DFT results

[r2SCAN+rVV10] palladium ditelluride contact to 1L gallium selenide: unrelaxed work of separation = 0.233 J/m², spacing = 3.57 Å, work function of the contact = 4.79 eV, change of vacuum level on adding the sheet = -0.164 eV
[r²SCAN] CaCl2, (101) film, about 14 Å thick, with I for the outermost Cl: calculated band gap = 4.36 eV
[r2SCAN+rVV10] rhombohedral K3CuTe2 in #167: hole mass (in the ab plane) = 6.9 m_e, hole mass (along c) = 1.8 m_e
[GGA-PBEsol] trigonal Zn4SSe3 in #156: volume = 21.6 Å³/atom
[r²SCAN] monoclinic Ba3Zn2In2 in #12: unscreened plasma energy of free electrons = 2.54 eV, least unscreened plasma energy over polarisations = 1.17 eV, lowest plasmon = 9.11 eV, plasmonic quality −ε1/ε2 at 633 nm = 0.56, sunlight absorbed by an opaque piece = 44 %, daylight through a 10 nm film = 43 %
[r2SCAN+U] tetragonal Ba2CeCrO6 in #139: electrons per atom (filled shells, Cr 3d) = 3.9, band centre from the valence band top (filled shells, Cr 3d) = -2.97 eV, electrons per atom (filled shells, O 2p) = 5.0, band centre from the valence band top (filled shells, O 2p) = -2.33 eV
[r2SCAN+rVV10] pentatungsten trisilicide (101)/tantalum pentoxide (100) junction (remark: this method failed a lab check: work of separation): work of separation = 1.85 J/m²
[r2SCAN with HSE06's shift] amorphous Zn58Sn42 oxide (remark: a learned potential made the glass): refractive index at 633 nm = 2.086